Simulation summary

formula & space group & case & theory & remark & result \\
\hline
Sr5Ca & Cmmm & - & r2SCAN & - & closest Sr–Ca contact distance 4.19 Å; shortest Sr–Sr distance 4.20 Å \\
ZnAlNOF6 (101) & Pnma & - & r2SCAN & - & specific surface energy 0.5 J m⁻² \\
ordered Mg0.2Cd0.8S & I-4 & N dopant on a S site (N(S)), at (x, y, z) = (0.1, 0.81, 0.76), Wyckoff 8g & r²SCAN+rVV10 with HSE06 band edges & further charges may be stable & zero-phonon line for electron capture in charge state 0 1.77 eV; lattice relaxation energy for electron capture by the 0 charge state 0.43 eV; mean energy of the phonons coupled to electron capture by a center of charge 0 29 meV; lower-bound Huang-Rhys factor for capture of an electron by the defect with charge 0 14.8; classical CC-diagram barrier to nonradiative electron trapping by a defect of charge 0 1.07 eV; vertical emission energy for radiative electron capture by the 0 state 1.35 eV \\
V2O5 & Cc & native O interstitial (O(i)) & r²SCAN with HSE06 band edges & further charges may be stable & Ec − ε(3+/2+) 2.12 eV; ε(2+/0) − Ev 1.99 eV; ε(0/2-) − Ev 2.15 eV; Ec − ε(0/2-) 0.83 eV \\
Sr6N3Cl2F & P-3m1 & - & rev-vdW-DF2 & - & volume per atom 21 Å³/atom \\
BiCuO2 & C2/m & - & r2SCAN & - & average net Bader charge per Bi atom 1.88 e; average net Bader charge per Cu atom 0.59 e; average net Bader charge per O atom -1.24 e \\
Rb2NbI4Cl2 & C2/m & - & r²SCAN+rVV10 & - & E above hull 9 meV/atom; cohesive energy 3.27 eV per atom; volumetric mass density 4.33 g/cm³; formation energy per atom including spin-orbit coupling -1.386 eV per atom \\
TbAgTe2 & P-42_1m & - & r²SCAN+rVV10 & - & vibrational Helmholtz free energy at 50 K 15 meV/atom; vibrational Helmholtz free energy at 100 K 7 meV/atom; vibrational Helmholtz free energy at 200 K -26 meV/atom; vibrational Helmholtz free energy at 298 K -70 meV/atom; vibrational Helmholtz free energy at 600 K -251 meV/atom; vibrational Helmholtz free energy at 1000 K -550 meV/atom \\